KPrS4Si (P21), calculated at 600 K | r2SCAN+rVV10 | phonon frequency below which 50% of the heat is carried for a grain size of 100 nm: 36 cm⁻¹ | phonon frequency below which 90% of the heat is carried for a grain size of 100 nm: 213 cm⁻¹
In2La2Se3Te (Pm) | vdW-DF2 | mean atomic volume: 31.8 Å³/atom